| crystal | symmetry | functional | result |
|---|---|---|---|
| hexagonal ZrCuSn | No. 186 | r2SCAN-L | conventional cell volume (6 atoms) 113.9 Å³ |
| trigonal Sr2YS3 | No. 164 | GGA-PBEsol | conventional cell volume (6 atoms) 143.9 Å³ |
| Fe2SeTe | P-6m2 | PET-OMat-S (machine-learned potential) | conventional cell volume 72.23 Å³; number of formula units Z 1 |
| trigonal Mg2Hg3Zn3Se8 | No. 156 | HSE | conventional cell volume 420.9 Å³; number of formula units Z 1 |
| Y3ScIr4 | P4/mmm | PET-OMat-S (machine-learned potential) | conventional cell volume 154.6 Å³; number of formula units Z 1 |
| TaNb3C4 | Imm2 | revPBE | conventional cell volume 188.3 Å³; number of atoms in the cell 16 |
| trigonal CdZn3Se4 | No. 156 | r²SCAN | conventional cell volume 193.6 Å³; number of formula units Z 1 |
| tetragonal Nb2Fe | No. 140 | r2SCAN+rVV10 | conventional cell volume 185.1 Å³; number of atoms in the cell 12 |
| Zr2MnZn | P4/mmm | r²SCAN | conventional cell volume 74.72 Å³; number of formula units Z 1 |
| monoclinic Ba2B6O9(OH)4 | No. 4 | BEEF-vdW | conventional cell volume (50 atoms) 522.0 Å³ |
| tetragonal Nb2Pd3Ag | No. 99 | GGA-PBEsol | conventional cell volume 95.07 Å³; number of formula units Z 1; volume per atom 15.84 Å³ |
| rhombohedral ordered PbS0.5Se0.5 | No. 166 | rev-vdW-DF2 | conventional cell volume (hexagonal axes, 12 atoms) 349.2 Å³ |
| tetragonal CaSc2Ni3 | No. 123 | DFT-LDA | conventional cell volume (Z = 1) 94.88 Å³; volume per atom 15.81 Å³ |
| AuCu3-type ScPd3 | - | r²SCAN | conventional cell volume 62.76 Å³; number of formula units Z 1; volume per atom 15.69 Å³ |
| cubic LiPtGa2 | No. 225 | DFT-LDA | conventional cell volume 218.3 Å³; number of atoms in the cell 16 |
| tetragonal CsRbCa2Cl6 | No. 123 | GGA-PBEsol | conventional cell volume 304.2 Å³; number of formula units Z 1 |
| rhombohedral Na6Li6MgO7 | No. 148 | r2SCAN+rVV10 | conventional cell volume (hexagonal axes, Z = 3) 764.4 Å³ |
| Pb7Sn3 | C2/m | HSE | conventional cell volume 598.2 Å³; number of atoms in the cell 20 |
| GaSnCl3 | R-3 | r2SCAN+rVV10 | conventional cell volume (hexagonal axes, Z = 6) 839.1 Å³; volume per atom 27.97 Å³ |
| CuAlS2 | Pnma | GGA-PBE | conventional cell volume 350.2 Å³; number of atoms in the cell 16; volume per atom 21.89 Å³ |
| tetragonal Sc2HfIn3 | No. 123 | PET-OMAD-S (machine-learned potential) | conventional cell volume (Z = 1) 127.6 Å³; volume per atom 21.27 Å³ |
| tetragonal RuNi8 | No. 139 | GGA-PBEsol | conventional cell volume (18 atoms) 193.8 Å³ |
| La5Ge3 | P63/mcm | r2SCANh | conventional cell volume 491.4 Å³; number of atoms in the cell 16; volume per atom 30.71 Å³ |
| monoclinic ordered Cd0.5Zn0.5Cl2 | No. 12 | PBE+D3(BJ) | conventional cell volume (12 atoms) 278.8 Å³; volume per atom 23.23 Å³ |